r²SCAN predicts that beta-magnesium arsenide has a unit cell volume (5 atoms) of 105.4 Å³. r2SCAN+U predicts that Sr$_2$MnV$_2$O$_8$(OH) (No. 4) has a unit cell volume (Z = 2) of 377.7 Å³. MS-PBEl predicts that potassium mercury fluoride (KHg$_2$F$_5$) (No. 71) has a unit cell volume of 264.3 Å³, a number of formula units Z of 2 and a volume per atom of 16.52 Å³. r²SCAN gives La2Pd (C2/m) a unit cell volume of 364.8 Å³ and a number of atoms in the cell of 12. PET-OMat-S (machine-learned potential) gives Na$_2$V$_3$S$_6$Te (No. 189) a unit cell volume of 230.2 Å³ and a number of formula units Z of 1. r²SCAN gives YbP (Fm-3m) a unit cell volume of 176.2 Å³ and a number of atoms in the cell of 8. r2SCAN+rVV10 gives iron scandium ruthenium telluride (FeSc$_2$RuTe$_6$) (No. 22) a unit cell volume (80 atoms) of 2131 Å³. r2SCAN+rVV10 gives Ba2GeSe2S2 (P21/m) a unit cell volume (14 atoms) of 403.1 Å³. EAM (force field) gives Pt12CuNi2 (I4/m) a unit cell volume of 423.8 Å³ and a number of formula units Z of 2. r²SCAN gives Zr4HfSe10 (Immm) a unit cell volume of 710.6 Å³ and a number of atoms in the cell of 30. PET-MAD-S 1.6 (machine-learned potential) predicts that silicon (Si) (No. 206) has a unit cell volume (16 atoms) of 293.7 Å³. r²SCAN predicts that intermetallic NiAu$_4$Ag (No. 123) has a unit cell volume (Z = 1) of 97.85 Å³ and a volume per atom of 16.31 Å³. PBE0 gives potassium barium bismuth antimonide (K$_2$Ba$_2$BiSb) (No. 115) a unit cell volume of 572.7 Å³, a number of formula units Z of 2 and a volume per atom of 47.72 Å³. r²SCAN predicts that NbPt2Zn (P4/mmm) has a unit cell volume of 60.64 Å³ and a number of formula units Z of 1. r2SCAN+rVV10 predicts that cadmium tin oxide (CdSnO$_2$) (No. 187) has a unit cell volume of 134.0 Å³, a number of formula units Z of 2 and a volume per atom of 16.75 Å³. BEEF-vdW predicts that manganese platinum sulfide (MnPtS$_4$) (No. 12) has a unit cell volume of 251.6 Å³ and a number of atoms in the cell of 12.